Calculated properties

Fm-3m Al(100) on Cmce Ba5Sb4(100)
functional: r2SCAN+rVV10
shortest distance across the interface: 2.92 Å
interface dipole barrier: 0.440 eV

radium(110) on hafnium trisulfide (001)
functional: r2SCAN+rVV10
shortest distance across the interface: 3.13 Å
interface dipole barrier: -2.35 eV